First-principles data

r²SCAN predicts that Cs<sub>2</sub>F<sub>6</sub>Sn (P-3m1) has an electron–LO-phonon coupling constant α<sub>e</sub> of 5.66, a valence-band Fröhlich constant of 29.6 and an average longitudinal optical (LO) phonon energy of 27 meV. r²SCAN gives Bi<sub>4</sub>Hf<sub>2</sub>Ni<sub>4</sub>Zr (I-42m) an electron–LO-phonon coupling constant α<sub>e</sub> of 0.167, an electron polaron binding energy E<sub>p</sub> of 4.7 meV, an e⁻ polaron eff. mass of 0.84 m₀, a valence-band Fröhlich constant of 0.153, a stabilisation energy of the hole polaron of 4.3 meV and a hole effective mass including the polaron correction of 0.60 m₀. r²SCAN+rVV10 and r²SCAN gives Ag<sub>2</sub>GeTe<sub>4</sub>Zn (I-4) an electron–LO-phonon coupling constant α<sub>e</sub> of 0.082, an electron polaron binding energy E<sub>p</sub> of 1.6 meV, an e⁻ polaron eff. mass of 0.066 m₀, a valence-band Fröhlich constant of 0.150, a stabilisation energy of the hole polaron of 2.9 meV and an average longitudinal optical (LO) phonon energy of 20 meV. r²SCAN predicts that BaBe2(BO3)2 (Fddd) has an electron–LO-phonon coupling constant α<sub>e</sub> of 3.14, an electron polaron binding energy E<sub>p</sub> of 168 meV, an e⁻ polaron eff. mass of 1.0 m₀, a valence-band Fröhlich constant of 7.12 and an average longitudinal optical (LO) phonon energy of 51 meV.